Formula  Symmetry  System  Method  Cleavage energy [J/m2]
PtSe2  R-3m  isolated sheet, 1 layer  rev-vdW-DF2  0.3
ZrSSe  Pmn2_1  isolated sheet, 1 layer  rVV10  0.4
ZrSnS2Se2  C2/m  isolated sheet, 2 layers  rVV10  0.4
Zr2Se3Te  C2/m  isolated sheet, 2 layers  HSE06+D3  0.2
Ta2NiS4  P-3m1  isolated sheet, 2 layers  rVV10  0.5
gray As  R-3m  sheet, 4 layers  LDA  0.7
Hf3Zr2Se10  C2/m  sheet, 2 layers  HSE06+D3  0.3
PdSnS4  P2/m  sheet, 1 layer  rVV10  0.4
Si2Te3  P-31m  isolated sheet, 1 layer  r2SCAN+rVV10  0.3
Mo2SSeTe2  Cm  isolated sheet, 4 layers  HSE06+D3  0.4
In3Ga3SeTe5  Cm  sheet, 1 layer  PET-OMAD-S+D3(BJ) (machine-learned potential)  0.5
Sn2WMo2S10  Cm  sheet, 1 layer  r2SCAN+D3(BJ)  0.4
W2ReS3Se3  Cm  isolated sheet, 1 layer  r2SCAN+D3(BJ)  0.5
NbSn2S4Se2  C2/m  isolated sheet, 1 layer  r2SCAN+D3(BJ)  0.3
ZrSnS4  C2/c  isolated sheet, 1 layer  LDA  0.3
Nb2IrS6  C2/m  isolated sheet, 2 layers  r2SCAN+D3(BJ)  0.4